Calculated properties

formula  space group  functional  remark  result
lacunar spinel GaV$_{4}$S$_{8}$  F-43m, #216  SCAN  -  unit cell volume 907.9 Å³; number of atoms in the cell 52
rhombohedral Li$_{4}$BaBi$_{2}$  R-3m, #166  r2SCAN+rVV10  -  volume of the conventional unit cell (hexagonal axes, 21 atoms) 542.4 Å³
rhombohedral Li$_{2}$TaNbS$_{6}$  R3, #146  PW91  -  unit cell volume (hexagonal axes, 30 atoms) 588.4 Å³; volume per atom 19.61 Å³
Zn2STe  P3m1  PET-OMat-S (machine-learned potential)  -  unit-cell volume 99.24 Å³; number of atoms in the cell 4
hexagonal NbMnFe$_{4}$  P6$_{3}$mc, #186  SevenNet-0 (machine-learned potential)  -  volume of the conventional unit cell 149.2 Å³; number of formula units Z 2
triclinic Mn$_{5}$Fe$_{4}$O$_{12}$  P-1, #2  r2SCAN+U  -  cell volume V (42 atoms) 468.3 Å³
tetragonal Sr$_{2}$RuBiO$_{6}$  P4/mmm, #123  DFT (PBEsol)  -  unit cell volume (Z = 1) 139.4 Å³
hexagonal AlN  P-6m2, #187  DFT-LDA  doubtful: it relaxed to a cell whose proportions differ from the given one's by over 8%  conventional cell volume (Z = 2) 44.80 Å³; volume per atom 11.20 Å³
Dy2SbO2  I4/mmm  MACE-MPA-0 (machine-learned potential)  -  cell volume (10 atoms) 198.1 Å³
CsCl-type CoAl  -  r2SCAN+rVV10  -  conventional cell volume 22.37 Å³; number of formula units Z 1
delta-Mn$_{2}$GeO$_{4}$  -  r2SCAN+U  -  cell volume 144.5 Å³; number of formula units Z 2
monoclinic ScInSi$_{2}$O$_{7}$  C2, #5  DFT (PBEsol)  -  unit-cell volume 259.5 Å³; number of atoms in the cell 22
trigonal InGaNBi  P3m1, #156  rMS-RPBEl  -  unit cell volume (Z = 1) 90.86 Å³
tetragonal LaCuAlSi$_{2}$  I-4m2, #119  MACE-MPA-0 (machine-learned potential)  -  volume of the unit cell (Z = 2) 181.1 Å³
Hf3C2N  P-3m1  optPBE-vdW  -  conventional cell volume (Z = 1) 74.34 Å³; volume per atom 12.39 Å³
Ba4Fe3O8  I4/mmm  r2SCAN+U  -  unit-cell volume (Z = 2) 470.7 Å³
t-ZrO$_{2}$  -  DFT (PBEsol)  -  cell volume V 66.59 Å³; number of formula units Z 2
CdZnTe2  P-4m2  DFT (PBE)  -  unit-cell volume 132.8 Å³; number of formula units Z 1
monoclinic ordered NbAs$_{0.5}$P$_{0.5}$  Pc, #7  PET-OMat-S+D3(BJ) (machine-learned potential)  -  unit cell volume (8 atoms) 131.5 Å³
tetragonal WAu$_{4}$  I4/m, #87  EAM (force field)  -  cell volume V 173.7 Å³; number of formula units Z 2
TiCr2AlC2  P63/mmc  r2SCAN+rVV10  -  unit-cell volume 134.2 Å³; number of atoms in the cell 12; volume per atom 11.18 Å³
LiAl3  R-3m  DFT (PBEsol)  -  unit-cell volume (hexagonal axes, 12 atoms) 196.0 Å³; volume per atom 16.33 Å³
tetragonal LaAl$_{4}$  I4/mmm, #139  PET-OMAD-S (machine-learned potential)  -  volume of the unit cell (Z = 2) 205.1 Å³
cubic CaLaPdZn  F-43m, #216  DFT (PBEsol)  -  unit-cell volume 372.1 Å³; number of atoms in the cell 16; volume per atom 23.26 Å³
monoclinic Ga$_{2}$Sb$_{2}$PAs$_{3}$  Cm, #8  DFT (PBEsol)  -  cell volume 377.9 Å³; number of formula units Z 2
TiPtSi2  Pmn21  DFT (PBE)  -  unit cell volume 117.4 Å³; number of atoms in the cell 8; volume per atom 14.67 Å³
monoclinic SnGeSb$_{2}$Te$_{5}$  Cm, #8  r2SCAN meta-GGA  -  unit cell volume 591.6 Å³; number of atoms in the cell 18
orthorhombic NbGe$_{2}$  Cccm, #66  r2SCAN meta-GGA  -  unit cell volume 389.3 Å³; number of formula units Z 8
trigonal Co$_{3}$AlNi$_{2}$  P3m1, #156  DFT (PBEsol)  -  unit-cell volume (Z = 1) 65.11 Å³
tetragonal AgZn$_{2}$AlSe$_{4}$  I-42m, #121  PET-MAD-S 1.6 (machine-learned potential)  -  unit cell volume 378.3 Å³; number of formula units Z 2
tetragonal GeBiAsTe$_{4}$  I-4m2, #119  AM05  -  volume of the conventional unit cell (14 atoms) 415.7 Å³
trigonal PdO$_{2}$  P-3m1, #164  DFT-LDA  doubtful: it relaxed to a cell whose proportions differ from the given one's by over 8%  unit-cell volume (Z = 1) 32.10 Å³; volume per atom 10.70 Å³